First-principles data

DFT-r2SCAN predicts that CoScTe [F-43m] has a unit cell volume (Z = 4) of 218.0 Å³.
PET-OMat-S (machine-learned potential) gives monoclinic Ca$_{2}$WTiO$_{6}$ [No. 12] a volume of the unit cell (20 atoms) of 242.8 Å³ and a volume per atom of 12.14 Å³.
PET-OMat-S (machine-learned potential) gives orthorhombic CoNiCuIn [No. 47] a cell volume V (Z = 1) of 53.27 Å³.
r2SCAN+D4 gives MgNi3C [Pm-3m] a unit cell volume (5 atoms) of 53.75 Å³ and a volume per atom of 10.75 Å³.
DFT-r2SCAN gives orthorhombic Ca$_{2}$LaRh$_{2}$ [No. 71] a cell volume of 248.1 Å³, a number of atoms in the cell of 10 and a volume per atom of 24.81 Å³.
RPBE+D3 gives cubic indium [No. 221] a volume of the unit cell (1 atom) of 29.15 Å³ and a volume per atom of 29.15 Å³.
DFT-r2SCAN gives orthorhombic In$_{4}$NSb$_{2}$As [No. 25] a conventional cell volume of 221.2 Å³, a number of atoms in the cell of 8 and a volume per atom of 27.65 Å³.
DFT-HSE06 predicts that monoclinic In$_{3}$TiSn$_{2}$O$_{6}$ [No. 12] has a unit cell volume of 715.4 Å³, a number of formula units Z of 4 and a volume per atom of 14.90 Å³.
DFT-r2SCAN predicts that BiAl(BO3)2 [No. 148] has a cell volume V (hexagonal axes, Z = 3) of 305.7 Å³.
DFT-r2SCAN gives CsLuMo2O8 [Pccm] a unit cell volume (Z = 2) of 379.9 Å³.
DFT (LDA) predicts that Ru2PtNi [P-6m2] has a volume of the conventional unit cell (Z = 1) of 51.55 Å³.
DFT-r2SCAN gives trigonal HfTi$_{3}$Sn$_{2}$ [No. 156] a unit cell volume (12 atoms) of 228.2 Å³.